First-principles data

At the r2SCAN level, MnPt$_3$Sb$_8$ (space group R$\bar{3}$, rhombohedral) shows a cell volume (hexagonal axes) of 835.6 Å³ and a number of atoms in the cell of 36.
According to r2SCAN, Ti3NbSi4 (space group Pmmm) has a conventional cell volume of 118.4 Å³ and a number of atoms in the cell of 8.
According to r2SCAN, YRh$_6$P$_4$ (space group P$\bar{6}$, hexagonal) has a volume of the unit cell of 157.5 Å³, a number of atoms in the cell of 11 and a volume per atom of 14.32 Å³.
At the PBE level, defect chalcopyrite cadmium aluminum sulfide (space group I$\bar{4}$, tetragonal) shows a volume of the conventional unit cell (14 atoms) of 326.2 Å³ and a volume per atom of 23.30 Å³.
According to r2SCAN, WV$_3$O$_8$ (space group C2/m, monoclinic) has a volume of the unit cell of 247.7 Å³ and a number of atoms in the cell of 24.
According to PBEsol, Mn$_2$PtNi$_9$ (space group P$\bar{3}$m1, trigonal) has a unit cell volume of 133.6 Å³ and a number of atoms in the cell of 12.
At the r2SCAN level, ZnZr$_2$Ti (space group P4/mmm, tetragonal) shows a conventional cell volume (4 atoms) of 78.11 Å³.
At the r2SCAN level, LiSrScF$_6$ (space group P$\bar{3}$1c, trigonal) shows a conventional cell volume (Z = 2) of 253.3 Å³.
According to r2SCAN+U, Ba$_2$La$_4$CuPtO$_{10}$ (space group Cmmm, orthorhombic) has a unit cell volume of 558.7 Å³ and a number of formula units Z of 2.
According to r2SCAN, SrMg2Bi2 (space group P-3m1) has a volume of the unit cell of 160.5 Å³, a number of formula units Z of 1 and a volume per atom of 32.10 Å³.
At the r2SCAN+rVV10 level, ScMg$_3$TiSb$_4$ (space group C2, monoclinic) shows a volume of the conventional unit cell of 3803 Å³, a number of formula units Z of 16 and a volume per atom of 26.41 Å³.
At the r2SCAN+rVV10 level, Rb$_2$Te$_2$S (space group Cc, monoclinic) shows a volume of the conventional unit cell (20 atoms) of 729.0 Å³.